Computed values

We ran r²SCAN+rVV10 on tetragonal LaRuCH2 (P4/mmm, No. 123) and found that its magnetic moment is 0.00 μB per formula unit. When TaRuO4 (Cmmm) is calculated with mBEEF, the net magnetic moment is 1.00 μB per formula unit. When rhombohedral CoPt3 (R-3m, No. 166) is calculated with OFR2, the magnetic moment per formula unit is 2.75 μB. We ran r²SCAN+rVV10 on RbPbAsO4 (P21/m) and found that its net moment per formula unit is 0.00 μB.